With r²SCAN, we obtain for IrPdIn (C2/m, #12) a mean distance between the iridium site and the 12 closest atoms of 2.839 Å.